Tb4Ir7Ge6 (No. 229) by r2SCAN → unit-cell volume (Z = 2) 586.2 Å³
BaMgCuAs2 (No. 119) by r2SCAN+SOC → unit cell volume 230.5 Å³, number of atoms in the cell 10
Zr3NiLiCuAl3 (No. 190) by PBEsol → unit cell volume (Z = 2) 292.2 Å³
Ba3ZnIrO6 (No. 15) by r2SCAN → cell volume (Z = 4) 683.8 Å³
UHf4N5 (No. 87) by r2SCAN → unit-cell volume 243.6 Å³, number of atoms in the cell 20
GeSc2Te4 (Cccm) by PBE → unit cell volume 820.7 Å³, number of formula units Z 4
EuGe2O5 (No. 15) by r2SCAN → unit cell volume 387.5 Å³, number of formula units Z 4
Fe13Ti7O30 (No. 1) by r2SCAN → volume of the unit cell 511.0 Å³, number of formula units Z 1, volume per atom 10.22 Å³
Hf2TiIrO8 (No. 12) by PET-OMat-S (machine-learned potential) → conventional cell volume (Z = 2) 284.9 Å³
Ag2HgZrS2TeSe (No. 1) by PBEsol → cell volume V 211.6 Å³, number of formula units Z 1
ScZr6N8 (Fm-3m) by r2SCAN → volume of the unit cell (60 atoms) 748.2 Å³
AgIn4 (No. 87) by N12 → cell volume V (10 atoms) 234.9 Å³, volume per atom 23.49 Å³
Li2BeF4 (R-3) by LDA → unit cell volume (hexagonal axes) 1278 Å³, number of atoms in the cell 126, volume per atom 10.14 Å³
HoPSe4 (P-1) by r2SCAN+rVV10 → unit cell volume 321.1 Å³, number of formula units Z 2
TbCuSb2 (No. 129) by MACE-MPA-0 (machine-learned potential) → cell volume 185.0 Å³, number of formula units Z 2
Be2Zn2TeS3 (Cm) by MACE-MPA-0 (machine-learned potential) → cell volume 309.5 Å³, number of atoms in the cell 16, volume per atom 19.35 Å³